Q: What does r2SCAN give for Ni3AuSi6 (R-3m)?
A: The unit cell volume (hexagonal axes) is 409.8 Å³ and the number of atoms in the cell is 30.